Computed values

crystal & space group & case & method & result \\
\hline
Sc3CSb & Cmcm & - & r²SCAN & Vzz at the C nucleus -0.37 ×10²¹ V/m²; EFG asymmetry parameter η at the C site 0.96; Vzz at the Sb nucleus 14.0 ×10²¹ V/m²; EFG asymmetry parameter η at the Sb site 0.49; Sb quadrupolar coupling constant CQ (absolute value) 184 MHz; highest Sb NQR frequency 52.9 MHz \\
In1 O3 Tl1 & R-3 & - & r2SCAN shifted to the HSE06 gap & computed absorption onset energy minus bandgap 0.54 eV; optical absorption edge at 10 μm⁻¹ (direct transitions only) 2.56 eV; α_dir(589 nm) 5.0 per μm; theoretical maximum power conversion efficiency of a 0.5 μm thick solar cell from direct absorption 20.7 % \\
MgGeP2 & I-42d & (110) surface & r²SCAN & surface ionization potential 5.7 eV \\
CdZnSeTe & P3m1 & -4.5% biaxial strain in the (0001) plane, other dimensions held & PET-MAD-S 1.6 (machine-learned potential) & lowest ω_opt(Γ) (< 0 if imaginary) 16.16 cm^-1 \\